Calculated properties

When CuCo3Mo2 [P-6m2, hexagonal] is calculated with PBEsol+DMFT, the electronic heat capacity coefficient γ is 24.468 mJ/(mol K²).
We ran PBEsol+DMFT on AlAg2Co3 [C2/m, monoclinic] and found that its electronic heat capacity coefficient γ is 107.58 mJ/(mol K²).
When LaCuSb2O7Cl [P4/mmm] is calculated with PBEsol+DMFT, the electronic heat capacity coefficient γ is 22.61 mJ/(mol K²).
When IrMn3Hf4 [Pmmm, orthorhombic] is calculated with PBEsol+DMFT, the electronic heat capacity coefficient γ is 24.344 mJ/(mol K²).